First-principles data

BaLaInSe4 [P21/m]
functional: r2SCAN+rVV10
average Bader charge of Ba: 1.49 e
average Bader charge of La: 1.87 e
average Bader charge of In: 1.05 e
average Bader charge of Se: -1.10 e

ZnInGaTe2S2 [P1]
functional: r2SCAN+rVV10 shifted to the HSE06 gap
zero-frequency electronic refractive index: 2.67
optical permittivity ε_opt: 7.15
index of refraction n for 589 nm light: 3.00
double refraction at long wavelengths: 0.119
birefringence Δn at 589 nm: 0.271
energy at which direct absorption first reaches 1 per micrometre: 2.29 eV

Ti2Mo2C3N [R-3m]
functional: WC
density of states within about 0.2 eV of the Fermi energy: 0.329 states/eV per atom

InGa6P7 [R3m], biaxially strained by +2% in the (0001) plane, cell otherwise fixed
functional: r2SCAN+rVV10
strain energy per atom: 10.61 meV/atom
average in-plane normal stress (+ tensile, − compressive): 3.900 GPa

CrRu3 [P63/mmc]
functional: r2SCAN + spin-orbit coupling
magnetic anisotropy constant K: -2.37 MJ/m³
magnetocrystalline anisotropy energy: -0.79 meV per magnetic atom
total spin magnetisation (μ₀M_spin): 0.17 T

SrLaAgS3 [P21/m], calculated at 300 K
functional: r2SCAN+rVV10
cubic anharmonic force as a percentage of the harmonic force at classical thermal displacements: 19
four-phonon percentage of the total scattering rate of heat-carrying phonons: 15
100 × κ_C/(κ_P + κ_C): 17

pyroxene CaMnGe2O6
functional: r2SCAN+U
Néel transition temperature: 13 K
magnetic ordering temperature in the mean-field approximation: 28 K
Curie–Weiss temperature: -39 K
magnon energy bandwidth: 3.5 meV
maximum magnon velocity: 1.5 km s⁻¹
lowest magnon velocity: 0.55 km s⁻¹

BaZn2 [C2/c]
functional: r²SCAN
average Bader charge of Ba: 1.09 e
average Bader charge of Zn: -0.55 e

LiScNiGe [F-43m]
functional: HSE06
calculated E_g: 0.86 eV

AuTeI [P21/c], electrons
functional: HSE06 + spin-orbit coupling
(PF/τ)_max (300 K): 23 ×10¹⁰ W/(m K² s)
(PF/τ)_max (600 K): 35 ×10¹⁰ W/(m K² s)
(PF/τ)_max (900 K): 38 ×10¹⁰ W/(m K² s)

AgMnF6 [P-1], calculated at 300 K
functional: r2SCAN+U
frequency ω at which the normalized cumulative κ_L reaches 50%: 50 cm^-1
frequency ω at which the normalized cumulative κ_L reaches 90%: 281 cm^-1

KSmP4O12 [C2/c]
functional: r²SCAN
bulk modulus K: 34 GPa

Pt2TiSi [Cmcm]
functional: r²SCAN
modulus of rigidity: 75.7 GPa
E-modulus: 204 GPa
Poisson ratio: 0.35
density: 12.9 g cm⁻³
bulk modulus: 219 GPa
universal anisotropic index: 0.35

CsGaMo2O8 [P-3m1]
functional: r2SCAN shifted to the HSE06 gap
real part of the refractive index at 589 nm with the electric field perpendicular to c: 1.84
n_c(589 nm): 1.86

Zr2Mo [C2/m]
functional: TASK
density of states within about 0.2 eV of the Fermi energy: 1.224 states/eV per atom
mean carrier speed at the Fermi energy: 3.538 10⁵ m/s

KRhAs2O7 [P-1]
functional: r²SCAN
minimum arsenic–oxygen bond distance d_min: 1.67 Å
minimum rhodium–oxygen bond distance d_min: 2.02 Å
minimum potassium–oxygen bond distance d_min: 2.70 Å